W2Re2S5Te3 in P3m1
functional: r²SCAN+D3(BJ)
unit cell volume: 239.6 Å³
number of formula units Z: 1

Zn3HgCd2Te6 in No. 156
functional: Stillinger-Weber (force field)
unit cell volume: 371.7 Å³
number of formula units Z: 1

dicobalt boride in No. 140
functional: DFT (r2SCAN)
unit cell volume: 103.2 Å³
number of formula units Z: 4

PtPd in No. 44
functional: DFT-PBEsol
volume of the conventional unit cell (16 atoms): 235.7 Å³

lutetium disilicate in No. 227
functional: r²SCAN0+SOC
volume of the unit cell: 847.8 Å³
number of atoms in the cell: 88
volume per atom: 9.634 Å³

BaAlInSe2Te2 in Ama2
functional: DFT (r2SCAN)
conventional cell volume: 964.7 Å³
number of formula units Z: 4

Si5C4Ge in No. 156
functional: DFT (r2SCAN)
cell volume V: 129.7 Å³
number of formula units Z: 1

Al2GaAsSb2 in No. 156
functional: DFT-PBEsol
unit cell volume (Z = 2): 322.6 Å³